MnSbSe2Br in Pnma | r2SCAN+rVV10 | electron density of states mass 0.67 m_e | effective density of conduction states at 300 K 1.4e+19 per cm³ | distance to the next conduction band of its spin 0.00 eV | hole mass 1.5 m_e | hole density of states mass 1.7 m_e | effective density of valence states at 300 K 5.5e+19 per cm³
GaP in P42/mnm | r2SCAN | electron density of states mass 0.45 m_e | effective density of conduction states at 300 K 7.5e+18 per cm³ | distance to the next conduction band 0.00 eV | hole mass 0.61 m_e | hole density of states mass 1.3 m_e | effective density of valence states at 300 K 3.7e+19 per cm³; vs measured: GaP (F-43m): hole mass = 0.5 m_e (298 K)
K4Y3ScS8 (potassium yttrium scandium sulfide) in R-3m | r2SCAN+rVV10 | electron density of states mass 0.80 m_e | effective density of conduction states at 300 K 1.8e+19 per cm³ | distance to the next conduction band 0.05 eV | hole mass 0.86 m_e | hole density of states mass 1.7 m_e | effective density of valence states at 300 K 5.4e+19 per cm³
CsErVBr6 in P312 | r2SCAN+U+rVV10 | electron density of states mass 5.6 m_e | effective density of conduction states at 300 K 3.3e+20 per cm³ | distance to the next conduction band of its spin 0.01 eV | distance to the conduction bottom of the other spin 0.21 eV | hole mass 30 m_e | hole density of states mass 13 m_e
Ca2LaGeS4Cl3 in Cmc21 | r2SCAN | electron density of states mass 1.3 m_e | effective density of conduction states at 300 K 3.8e+19 per cm³ | distance to the next conduction band 0.34 eV | hole mass 4.1 m_e | hole density of states mass 6.4 m_e | effective density of valence states at 300 K 4e+20 per cm³
RbYTiS4 (rubidium yttrium titanium sulfide) in P21/m | r2SCAN+rVV10 | electron density of states mass 4.2 m_e | effective density of conduction states at 300 K 2.2e+20 per cm³ | distance to the next conduction band 0.05 eV | hole mass 1.4 m_e | hole density of states mass 3.1 m_e | effective density of valence states at 300 K 1.4e+20 per cm³
C11H9N5O6 in P-1 | r2SCAN+rVV10 | electron density of states mass 6.1 m_e | effective density of conduction states at 300 K 3.8e+20 per cm³ | distance to the next conduction band 0.12 eV | hole mass 7.4 m_e | hole density of states mass 8.2 m_e | effective density of valence states at 300 K 5.9e+20 per cm³
SrCdAsH in P63mc | r2SCAN | electron density of states mass 0.22 m_e | effective density of conduction states at 300 K 2.5e+18 per cm³ | distance to the next conduction band 0.73 eV | hole mass 0.70 m_e | hole density of states mass 1.2 m_e | effective density of valence states at 300 K 3.2e+19 per cm³
TlAsO3 in R-3 | r2SCAN+rVV10 | electron density of states mass 3.3 m_e | effective density of conduction states at 300 K 1.5e+20 per cm³ | distance to the next conduction band 1.14 eV | hole mass 0.52 m_e | hole density of states mass 0.60 m_e | effective density of valence states at 300 K 1.2e+19 per cm³
Na3BaSr2Sb3 (sodium barium strontium antimonide) in Amm2 | r2SCAN+rVV10 | electron density of states mass 0.54 m_e | effective density of conduction states at 300 K 1e+19 per cm³ | distance to the next conduction band 0.33 eV | hole mass 0.50 m_e | hole density of states mass 0.66 m_e | effective density of valence states at 300 K 1.3e+19 per cm³
V4Rh5As5 in I-4 | r2SCAN | electron density of states mass 1.8 m_e | effective density of conduction states at 300 K 6.3e+19 per cm³ | distance to the next conduction band 0.29 eV | hole mass 2.0 m_e | hole density of states mass 4.9 m_e | effective density of valence states at 300 K 2.8e+20 per cm³
SrRhRuO6 (strontium rhodium ruthenium oxide) in P312 | r2SCAN | electron density of states mass 2.7 m_e | effective density of conduction states at 300 K 1.1e+20 per cm³ | distance to the next conduction band of its spin 0.00 eV | hole mass 1.3 m_e | hole density of states mass 2.4 m_e | effective density of valence states at 300 K 9.5e+19 per cm³
Ba3CeNp2O9 (barium cerium neptunium oxide) in P-3m1 | r2SCAN | electron density of states mass 36 m_e | effective density of conduction states at 300 K 5.4e+21 per cm³ | distance to the next conduction band of its spin 0.00 eV | hole mass 9.6 m_e | hole density of states mass 7.0 m_e | effective density of valence states at 300 K 4.7e+20 per cm³
Nb-Rh-Cu-Ga compound NbRhCuGa in F-43m | r2SCAN | electron density of states mass 2.2 m_e | effective density of conduction states at 300 K 8.4e+19 per cm³ | distance to the next conduction band 0.28 eV | hole mass 1.2 m_e | hole density of states mass 8.3 m_e | effective density of valence states at 300 K 6e+20 per cm³
C22H14Cl2F4N6O2Zn in C2 | r2SCAN+rVV10 | electron density of states mass 8.3 m_e | effective density of conduction states at 300 K 6e+20 per cm³ | distance to the next conduction band 0.06 eV | hole mass 11 m_e | hole density of states mass 11 m_e | effective density of valence states at 300 K 9.4e+20 per cm³
FrNa2NbO4 (francium sodium niobium oxide) in I-42m | r2SCAN | electron density of states mass 0.56 m_e | effective density of conduction states at 300 K 1.1e+19 per cm³ | distance to the next conduction band 1.71 eV | hole mass 2.6 m_e | hole density of states mass 7.5 m_e | effective density of valence states at 300 K 5.2e+20 per cm³
NiGaIO6 in P-31c | r2SCAN | electron density of states mass 0.39 m_e | effective density of conduction states at 300 K 6.2e+18 per cm³ | distance to the next conduction band of its spin 0.91 eV | hole mass 6.4 m_e | hole density of states mass 16 m_e | effective density of valence states at 300 K 1.6e+21 per cm³
Nd3CuGeS7 in P63 | r2SCAN | electron density of states mass 1.2 m_e | effective density of conduction states at 300 K 3.4e+19 per cm³ | distance to the next conduction band 0.39 eV | hole mass 1.5 m_e | hole density of states mass 2.6 m_e | effective density of valence states at 300 K 1.1e+20 per cm³
TiP2S8 in P-4n2 | r2SCAN+rVV10 | electron density of states mass 3.9 m_e | effective density of conduction states at 300 K 2e+20 per cm³ | distance to the next conduction band 0.00 eV | hole mass 2.6 m_e | hole density of states mass 7.4 m_e | effective density of valence states at 300 K 5.1e+20 per cm³
SrCdPF in P4/nmm | r2SCAN | electron density of states mass 0.28 m_e | effective density of conduction states at 300 K 3.7e+18 per cm³ | distance to the next conduction band 0.23 eV | hole mass 0.60 m_e | hole density of states mass 3.5 m_e | effective density of valence states at 300 K 1.6e+20 per cm³
K2Pb(SeO4)2 in R-3m | r2SCAN | electron density of states mass 0.72 m_e | effective density of conduction states at 300 K 1.5e+19 per cm³ | distance to the next conduction band 0.69 eV | hole mass 2.9 m_e | hole density of states mass 9.0 m_e | effective density of valence states at 300 K 6.8e+20 per cm³
Rb2ZrI4Br2 in I4/mmm | r2SCAN+rVV10 | electron density of states mass 3.3 m_e | effective density of conduction states at 300 K 1.5e+20 per cm³ | distance to the next conduction band 0.16 eV | hole mass 0.92 m_e | hole density of states mass 1.7 m_e | effective density of valence states at 300 K 5.4e+19 per cm³
C6H10O6 in C2 | r2SCAN+rVV10 | electron density of states mass 14 m_e | effective density of conduction states at 300 K 1.3e+21 per cm³ | distance to the next conduction band 0.60 eV | hole mass 4.4 m_e | hole density of states mass 10 m_e | effective density of valence states at 300 K 7.9e+20 per cm³
antifluorite Rb2Se in Fm-3m | r2SCAN+rVV10 | electron density of states mass 0.33 m_e | effective density of conduction states at 300 K 4.7e+18 per cm³ | distance to the next conduction band 2.78 eV | hole mass 5.2 m_e | hole density of states mass 18 m_e | effective density of valence states at 300 K 1.9e+21 per cm³
KNa2CrH6 in P21/c | r2SCAN | electron density of states mass 0.50 m_e | effective density of conduction states at 300 K 8.9e+18 per cm³ | distance to the next conduction band of its spin 0.52 eV | distance to the conduction bottom of the other spin 0.78 eV | hole density of states mass 33 m_e | effective density of valence states at 300 K 4.7e+21 per cm³
Ti2Co2BiSb (titanium cobalt bismuth antimonide) in Pm | r2SCAN | electron density of states mass 4.2 m_e | effective density of conduction states at 300 K 2.2e+20 per cm³ | distance to the next conduction band 0.00 eV | hole mass 1.2 m_e | hole density of states mass 2.9 m_e | effective density of valence states at 300 K 1.2e+20 per cm³
YBO3 in Ama2 | r2SCAN | electron density of states mass 0.61 m_e | effective density of conduction states at 300 K 1.2e+19 per cm³ | distance to the next conduction band 0.42 eV | hole mass 2.0 m_e | hole density of states mass 4.6 m_e | effective density of valence states at 300 K 2.5e+20 per cm³
Cd2SeS in P-4m2 | r2SCAN+rVV10 | electron density of states mass 0.12 m_e | effective density of conduction states at 300 K 1.1e+18 per cm³ | distance to the next conduction band 2.28 eV | hole mass 0.77 m_e | hole density of states mass 1.7 m_e | effective density of valence states at 300 K 5.6e+19 per cm³
LuCrPoO6 in P-31c | r2SCAN | electron density of states mass 2.5 m_e | effective density of conduction states at 300 K 9.8e+19 per cm³ | distance to the next conduction band of its spin 0.00 eV | hole mass 2.8 m_e | hole density of states mass 5.1 m_e | effective density of valence states at 300 K 2.9e+20 per cm³
Sr3PBr3 in I4132 | r2SCAN+rVV10 | electron density of states mass 1.0 m_e | effective density of conduction states at 300 K 2.6e+19 per cm³ | distance to the next conduction band 0.00 eV | hole mass 11 m_e | hole density of states mass 10 m_e | effective density of valence states at 300 K 8.3e+20 per cm³
CsAgFeCl6 (cesium silver iron chloride) in C2 | r2SCAN+U+rVV10 | electron density of states mass 11 m_e | effective density of conduction states at 300 K 8.6e+20 per cm³ | distance to the next conduction band of its spin 1.08 eV | hole mass 28 m_e | hole density of states mass 11 m_e | effective density of valence states at 300 K 9.3e+20 per cm³
CaSe2 in C2/c | r2SCAN+rVV10 | electron density of states mass 2.5 m_e | effective density of conduction states at 300 K 1e+20 per cm³ | distance to the next conduction band 0.21 eV | hole mass 0.96 m_e | hole density of states mass 2.0 m_e | effective density of valence states at 300 K 7e+19 per cm³